First-principles data

* NiTe (nickel(II) telluride) in R3̄m, no. 166: r2SCAN+D3(BJ) cell volume (hexagonal axes, 12 atoms) 250.3 Å³, volume per atom 20.86 Å³
* SnZrYC in P3̄m1, no. 164: r²SCAN unit cell volume 160.7 Å³, number of formula units Z 2, volume per atom 20.09 Å³
* CdMgLi₂As₂ in P4̄m2, no. 115: r²SCAN unit cell volume 120.1 Å³, number of formula units Z 1, volume per atom 20.02 Å³
* AlIn₆Sb₇ in R3m, no. 160: BEEF-vdW unit cell volume (hexagonal axes) 1528 Å³, number of formula units Z 3